Calculated properties

compound & symmetry & functional & mean spacing of the layers [Å] \\
\hline
ordered PtS$_{0.5}$Se$_{1.5}$ & #8 & r²SCAN+D3(BJ) & 5.251 \\